{"compound": "MgCu2-type YbPt₂", "system": "gold replacing platinum (Au_Pt), 1 out of 16", "method": "HSEsol", "remark": "doubtful", "electronic DOS in a window of about ±0.4 eV centered on the Fermi energy [states/eV per atom]": 0.550}
{"compound": "Y₁₂SiGeTe₆Se₄", "space_group": "C2/m, No. 12", "method": "DFT-PBEsol", "electronic DOS in a window of about ±0.4 eV centered on the Fermi energy [states/eV per atom]": 0.398, "frequency of the highest optical mode at Γ in the computed cell [1/cm]": 332.5, "alloy formation enthalpy from the C2/m parent compounds Y₆SiTe₃Se₂ and Y₆GeTe₃Se₂ [meV per atom]": -0.077}
{"compound": "IrPt₂PdSi₄", "space_group": "Pm, No. 6", "system": "germanium replacing silicon (Ge_Si) (site 4 of 4), doped with 25% germanium", "method": "WC", "electronic DOS in a window of about ±0.4 eV centered on the Fermi energy [states/eV per atom]": 0.250}
{"compound": "ZrAuIn", "space_group": "P6₃/mmc, No. 194", "system": "neutral zirconium-on-gold antisite defect (Zr_Au), 36 atoms per supercell", "method": "DFT-r2SCAN", "electronic DOS in a window of about ±0.4 eV centered on the Fermi energy [states/eV per atom]": 0.506}
{"compound": "VWRu₂Ni₄Si₁₀", "space_group": "C2, No. 5", "method": "optB88-vdW", "electronic DOS in a window of about ±0.4 eV centered on the Fermi energy [states/eV per atom]": 0.316}
{"compound": "Zr₃MoS₄Se₂Te₂", "space_group": "P1, No. 1", "method": "DFT (LDA)", "electronic DOS in a window of about ±0.4 eV centered on the Fermi energy [states/eV per atom]": 0.622, "maximum local spin moment [μ_B]": 0.000}
{"compound": "La₄ZnAg₂Ga", "space_group": "R3̄m, No. 166", "system": "R3̄m chemical order, 100% hetero-pairs", "method": "DFT-r2SCAN", "electronic DOS in a window of about ±0.4 eV centered on the Fermi energy [states/eV per atom]": 0.959}
{"compound": "La₃Co₃Sb", "space_group": "P6₃/m, No. 176", "system": "bismuth replacing antimony (Bi_Sb), 1 out of 4", "method": "AM05", "remark": "doubtful: the cells may differ in a second way, such as a distortion that only some of them made, so their differences needn't come from the stated change", "electronic DOS in a window of about ±0.4 eV centered on the Fermi energy [states/eV per atom]": 1.238, "spin polarisation near the Fermi level [%]": -40.41, "M_tot per cell [μ_B]": 10.18, "maximum local spin moment [μ_B]": 1.193}